Calculated properties

Y3Cu3SiGe2 [P-62m] by GGA-PBEsol => lowest zone-center optical phonon frequency (negative if imaginary) 103.5 cm-1
MgMnNi4Au2N2 [I4/mmm], -3% biaxial strain in (100), no Poisson relaxation by MACE-MPA-0 (machine-learned potential) (remark: not the ground state) => lowest zone-center optical phonon frequency (negative if imaginary) 57.99 cm-1
Cu3TaSe2Te2 [Cmm2] by GGA-PBEsol => lowest zone-center optical phonon frequency (negative if imaginary) 64.55 cm-1, mean κ_lat (T = 300 K) 4.571 W/(m·K), average κL at room temperature (isotopically pure) 4.624 W/(m·K)
AuCu2In [I-4m2] by PET-OMat-S (machine-learned potential) => lowest zone-center optical phonon frequency (negative if imaginary) 90.83 cm-1
Zr4PdAu [P4/mmm] by LDA => lowest zone-center optical phonon frequency (negative if imaginary) 67.50 cm-1
MgZrNi4 [F-43m] by EAM (force field) => lowest zone-center optical phonon frequency (negative if imaginary) 116.0 cm-1
N2Se3O2 [C2/c] by r2SCAN+D3(BJ) => lowest zone-center optical phonon frequency (negative if imaginary) 35.52 cm-1
ordered Rb0.5K0.5BrF [Cmcm], ε_biax = -1.5% in the (100) plane by GGA-PBEsol => lowest zone-center optical phonon frequency (negative if imaginary) 44.73 cm-1, ε∞ (isotropic average) 2.888, orientationally averaged refractive index in the long-wavelength limit 1.700
β-tin, under uniaxial strain of +1.5% in the [100] direction, other dimensions fixed by SevenNet-l3i5 (machine-learned potential) => lowest zone-center optical phonon frequency (negative if imaginary) 40.88 cm-1
ScNi4Cu [F-43m], at 6 GPa by MACE-MPA-0 (machine-learned potential) => lowest zone-center optical phonon frequency (negative if imaginary) 105.4 cm-1
ZnSiSe3 [R-3] by GGA-PBEsol => lowest zone-center optical phonon frequency (negative if imaginary) 56.38 cm-1
TaMo8 [I4/mmm] by EAM (force field) => lowest zone-center optical phonon frequency (negative if imaginary) 112.6 cm-1
CoAl7 [Fm-3m] by r²SCAN => lowest zone-center optical phonon frequency (negative if imaginary) 101.7 cm-1
L12 Ni3Fe [Pm-3m], uniaxial strain ε = -1% along [110] by SevenNet-0 (machine-learned potential) => lowest zone-center optical phonon frequency (negative if imaginary) 191.6 cm-1
WPd3In2 [P4/mmm] by HSE => lowest zone-center optical phonon frequency (negative if imaginary) 64.65 cm-1
Pb3MgHg2Te6 [Cmmm] by MACE-MPA-0 (machine-learned potential) => lowest zone-center optical phonon frequency (negative if imaginary) -69.54 cm-1